{"compound": "Cs", "space_group": "P63/mmc", "method": "DFT (r2SCAN)", "volume of the conventional unit cell (2 atoms) [Å³]": 249.1, "volume per atom [Å³]": 124.5}
{"compound": "RhCuAg2", "space_group": "Cmmm, #65", "method": "DFT-PBEsol", "volume of the conventional unit cell [Å³]": 116.5, "number of formula units Z": 2}
{"compound": "CuGa2Te4", "space_group": "Fmm2", "method": "DFT (r2SCAN)", "volume of the conventional unit cell (Z = 4) [Å³]": 823.7}
{"compound": "AgCuCdSiSe4", "space_group": "I-4", "method": "PET-OMat-S (machine-learned potential)", "volume of the conventional unit cell (Z = 2) [Å³]": 394.6}